Calculations on tetragonal Sr2Pd4Ga3Si in P-4m2 with r2SCAN yield an E_above_hull of 38 meV per atom, an energy of cohesion of 4.05 eV per atom, a N(EF) of 0.46 per eV per atom, an unrenormalized Sommerfeld coefficient γ0 of 10.8 mJ/(mol K²) and a density of 7.10 g cm⁻³.

With r2SCAN, we obtain for orthorhombic Ac2Al3Si in Pmm2 an E_above_hull of 0.0 meV per atom, an energy of cohesion of 4.32 eV per atom, a N(EF) of 0.38 per eV per atom, an unrenormalized Sommerfeld coefficient γ0 of 5.40 mJ/(mol K²), a density of 5.87 g cm⁻³ and a DFT+SOC formation energy of -0.569 eV per atom.

With r2SCAN, we obtain for Zr3Fe2Ir in P4/mmm an E_above_hull of 128 meV per atom, an energy of cohesion of 5.94 eV per atom, a N(EF) of 0.61 per eV per atom, an unrenormalized Sommerfeld coefficient γ0 of 8.58 mJ/(mol K²), a density of 9.45 g cm⁻³ and a DFT+SOC formation energy of -0.352 eV per atom.

Calculations on trigonal La3Zn2Sn in P-3m1 with r2SCAN yield an E_above_hull of 70 meV per atom, an energy of cohesion of 3.51 eV per atom, a N(EF) of 0.86 per eV per atom, an unrenormalized Sommerfeld coefficient γ0 of 12.18 mJ/(mol K²), a density of 6.53 g cm⁻³ and a DFT+SOC formation energy of -0.508 eV per atom.

With r2SCAN, we obtain for orthorhombic PdAg2Au4 in Cmmm an E_above_hull of 68 meV per atom, an energy of cohesion of 3.39 eV per atom, a N(EF) of 0.32 per eV per atom, an unrenormalized Sommerfeld coefficient γ0 of 5.32 mJ/(mol K²), a density of 15.19 g cm⁻³ and a DFT+SOC formation energy of -0.032 eV per atom.

Calculations on monoclinic La5Ag4 in C2/m with r2SCAN yield an E_above_hull of 41 meV per atom, an energy of cohesion of 3.66 eV per atom, a N(EF) of 0.96 per eV per atom, an unrenormalized Sommerfeld coefficient γ0 of 20.43 mJ/(mol K²) and a density of 6.85 g cm⁻³.

With r2SCAN, we obtain for orthorhombic Ta6Rh5Pt in Immm an E_above_hull of 14 meV per atom, an energy of cohesion of 7.26 eV per atom, a N(EF) of 0.67 per eV per atom, an unrenormalized Sommerfeld coefficient γ0 of 19.0 mJ/(mol K²), a density of 15.84 g cm⁻³ and a DFT+SOC formation energy of -0.548 eV per atom.

Calculations on Hf2Pt9In in P4/mmm with r2SCAN yield an E_above_hull of 0.0 meV per atom, an energy of cohesion of 6.47 eV per atom, a N(EF) of 0.35 per eV per atom, an unrenormalized Sommerfeld coefficient γ0 of 9.8 mJ/(mol K²), a density of 19.14 g cm⁻³ and a DFT+SOC formation energy of -0.913 eV per atom.

Calculations on tetragonal Ba2AgAu4Zn3 in P-4m2 with r2SCAN yield an E_above_hull of 30 meV per atom, an energy of cohesion of 3.02 eV per atom, a N(EF) of 0.41 per eV per atom, an unrenormalized Sommerfeld coefficient γ0 of 9.6 mJ/(mol K²), a density of 9.80 g cm⁻³ and a DFT+SOC formation energy of -0.513 eV per atom.

With r2SCAN+rVV10, we obtain for orthorhombic Sr2GeSbTe5 in Cmc21 an E_above_hull of 52 meV per atom, an energy of cohesion of 3.50 eV per atom, a N(EF) of 0.18 per eV per atom, an unrenormalized Sommerfeld coefficient γ0 of 3.96 mJ/(mol K²), a density of 5.59 g cm⁻³ and a DFT+SOC formation energy of -0.907 eV per atom.

Calculations on MgGa2P2 in P63/mmc with r2SCAN yield an E_above_hull of 73 meV per atom, an energy of cohesion of 3.31 eV per atom, a N(EF) of 0.05 per eV per atom, an unrenormalized Sommerfeld coefficient γ0 of 0.60 mJ/(mol K²) and a density of 3.90 g cm⁻³.

With r2SCAN+rVV10, we obtain for orthorhombic Sr2RhIrGe2 in Ibam an E_above_hull of 13 meV per atom, an energy of cohesion of 4.94 eV per atom, a N(EF) of 0.47 per eV per atom, an unrenormalized Sommerfeld coefficient γ0 of 6.66 mJ/(mol K²), a density of 6.98 g cm⁻³ and a DFT+SOC formation energy of -0.696 eV per atom.